First-principles data

compound  symmetry  system  method  remark  result
C14H13ClN2PdS  P-1  -  hybrid DFT (HSE06)  -  calculated least direct gap 2.31 eV; calculated band gap with spin-orbit coupling 2.31 eV
ordered InP0.5Sb0.5 (010)  P21/m  film thickness 8.3 Å  WC  -  calculated band gap 0.0 eV
CoNaCsBr4  P21/m  -  r2SCAN+U+rVV10  -  largest spin moment within a sphere 2.58 μB
Na3PS3  R3m  -  DFT-PBEsol  -  elastic constant C33 63.43 GPa; elastic constant C44 6.25 GPa; Poisson's ratio (Hill average) 0.335; longitudinal speed of sound in a polycrystal 3.985 km/s; transverse speed of sound in a polycrystal 1.985 km/s; elastic Debye temperature 238.8 K
Sn5BF13  P21/c  F_i center, growth conditions giving the lowest defect formation energy  r2SCAN+rVV10 with HSE06 band edges  -  formation energy with Fermi level at valence band top (charge +1) -0.85 eV; formation energy with Fermi level at valence band top (charge 0) 1.47 eV; formation energy with Fermi level at valence band top (charge -1) 2.83 eV
ordered CoGa0.25Al0.75  Pmmm  -  DFT (r2SCAN)  -  mean Bader charge (Co) -1.57 e; mean Bader charge (Ga) 0.20 e; mean Bader charge (Al) 2.02 e
V5ReFe4  P4/mmm  -  DFT (r2SCAN)  doubtful  net moment 0.3 μB/atom
PdRhY2  Fm-3m  -  DFT-PBEsol  -  volume 20 Å³/atom
Rh(110) (Fm-3m) grown on BeS(110) (F-43m)  -  -  r2SCAN+rVV10  -  shortest distance across 2.27 Å; interface dipole -0.46 eV
MgCa2BaSi2O8  P-3  -  DFT (r2SCAN)  -  highest phonon frequency 1079 cm-1; highest longitudinal phonon frequency at gamma 1078 cm-1; mean phonon frequency 408 cm-1; Debye temperature of the mean phonon frequency 782 K; widest phonon gap 292 cm-1; zero point energy 75.8 meV/atom
sodium aluminum hydride  Cmcm  -  DFT (r2SCAN)  -  nearest neighbours (Al–H) 1.62 Å; nearest neighbours (Na–H) 2.25 Å
C7H7BrSe  Pna21  -  r2SCAN + SOC  -  valence spin splitting 1 meV; conduction spin splitting 0.00 meV